{"compound": "Bi2O2Se", "space_group": "I4/mmm", "method": "HSE06+D3", "net magnetic moment [μB per formula unit]": 0.00}
{"compound": "Zr3CdC", "space_group": "Pm-3m", "method": "DFT (r2SCAN)", "net magnetic moment [μB/formula unit]": 0.00}
{"compound": "Li2Co(CO3)2", "space_group": "P2_1/c, #14", "method": "r2SCAN+U", "magnetic moment per formula unit [μB]": 0.00}
{"compound": "Y3ZnSi2", "space_group": "Pnma, #62", "method": "DFT (r2SCAN)", "total magnetic moment [μB/formula unit]": 0.00}
{"compound": "Th3MnSi5", "space_group": "Imma, #74", "method": "DFT (r2SCAN)", "net magnetic moment per formula unit [μB]": 0.00}
{"compound": "LiW6Ge", "space_group": "Pm-3", "method": "DFT (r2SCAN)", "magnetic moment [μB/formula unit]": 0.00}
{"compound": "Ni2GaSi3", "space_group": "P-4m2, #115", "method": "DFT (r2SCAN)", "magnetic moment [μB per formula unit]": 0.00}
{"compound": "FeCoB", "space_group": "Fmmm, #69", "method": "DFT-PBEsol", "magnetic moment [μB per formula unit]": 2.92}
{"compound": "La5Rh3Al2", "space_group": "I2_13, #199", "method": "DFT (r2SCAN)", "magnetic moment [μB per formula unit]": 1.31}
{"compound": "K3Mn2O8", "space_group": "C2/m, #12", "method": "r2SCAN+U", "total magnetic moment [μB per formula unit]": 1.00}
{"compound": "ThMgAsN", "space_group": "P3m1, #156", "method": "DFT (r2SCAN)", "net magnetic moment [μB/formula unit]": 0.00}
{"compound": "Ca2ScTaO6", "space_group": "R3, #146", "method": "DFT-PBEsol", "magnetic moment per formula unit [μB]": 0.00}
{"compound": "FeScW2O8", "space_group": "P-1, #2", "method": "r2SCAN+U", "total spin moment [μB/formula unit]": 0.00}
{"compound": "Ba2Mn2OSe2F2", "space_group": "I4/mmm", "method": "DFT-PBEsol", "remark": "other calculations of this phase find no net moment", "total magnetic moment [μB per formula unit]": 9.67}
{"compound": "Mn2Au3Ni3", "space_group": "P-4m2, #115", "method": "DFT (r2SCAN)", "remark": "another spin order may be lower", "net moment [μB/formula unit]": 9.94}
{"compound": "Ba2RhNbO6", "space_group": "Fm-3m, #225", "method": "r2SCANh", "magnetic moment [μB/formula unit]": 0.00}
{"compound": "Mn5FeAl3B6", "space_group": "Amm2, #38", "method": "DFT (r2SCAN)", "net magnetic moment [μB/formula unit]": 0.00}
{"compound": "MnSn", "space_group": "P6/mmm", "method": "DFT (r2SCAN)", "remark": "other calculations of this phase find no net moment", "net magnetic moment [μB per formula unit]": 2.50}
{"compound": "CaAl12O19", "space_group": "P6_3mc, #186", "method": "DFT (r2SCAN)", "magnetic moment per formula unit [μB]": 0.00}
{"compound": "HgMoN2", "space_group": "P6_3mc, #186", "method": "r2SCAN+rVV10", "total spin moment [μB per formula unit]": 0.00}
{"compound": "Li5ON", "space_group": "R3m, #160", "method": "HSE06+D3", "magnetic moment [μB per formula unit]": 0.00}
{"compound": "CoAg", "space_group": "Pm-3m, #221", "method": "WC", "remark": "another spin order may be lower", "total magnetic moment [μB/formula unit]": 1.62}
{"compound": "Cr2Fe2PtNi3", "space_group": "I4mm, #107", "method": "DFT (r2SCAN)", "remark": "doubtful: it relaxed to a cell whose proportions differ from the given one's by over 8%; another spin order may be lower", "net magnetic moment per formula unit [μB]": 13.22}
{"compound": "GdSeS", "space_group": "Cmce, #64", "method": "r2SCAN+D3", "total magnetic moment [μB/formula unit]": 0.00}
{"compound": "ZrS3", "space_group": "P21/m", "method": "r2SCAN+rVV10", "magnetic moment per formula unit [μB]": 0.00}
{"compound": "PtSi2P4", "space_group": "P-3, #147", "method": "r2SCAN+rVV10", "magnetic moment per formula unit [μB]": 0.00}
{"compound": "LaCoP", "space_group": "P6_3/mmc, #194", "method": "DFT (r2SCAN)", "net moment [μB/formula unit]": 0.00}
{"compound": "FeGa2S5", "space_group": "P2/c, #13", "method": "r2SCAN+rVV10", "remark": "the magnetic order is undecided", "total spin moment [μB/formula unit]": 0.00}
{"compound": "KBa3MgTa3N8", "space_group": "P2_1/c, #14", "method": "DFT (r2SCAN)", "net magnetic moment [μB per formula unit]": 0.00}
{"compound": "FeBrF2", "space_group": "P42/mnm", "method": "r2SCAN+U", "magnetic moment [μB/formula unit]": 0.00}
{"compound": "Li2ScTiS4", "space_group": "P2/m, #10", "method": "DFT (r2SCAN)", "net magnetic moment [μB/formula unit]": 1.00}
{"compound": "Pt3Ga", "space_group": "Imma, #74", "method": "DFT-PBE", "net magnetic moment [μB/formula unit]": 0.00}